formula & space group & method & ΔHf [eV/atom] \\
\hline
Sc2MgCo9 & R-3m & r2SCAN meta-GGA & -0.10 \\